Simulation summary

| Compound | Symmetry | Method | Result |
|---|---|---|---|
| Li2GaAlO4 | R-3m | r²SCAN | unit-cell volume (hexagonal axes) 201.6 Å³; number of atoms in the cell 24 |
| cubic Be5 Pd1 | No. 216 | BLYP | unit-cell volume 219.1 Å³; number of formula units Z 4 |
| SeO2 | P42/mbc | SevenNet-0+D3(BJ) (machine-learned potential) | unit-cell volume (24 atoms) 352.6 Å³ |
| orthorhombic N5 Nb2 Ta1 Zr2 | No. 44 | GGA-PBE | unit-cell volume (20 atoms) 226.2 Å³ |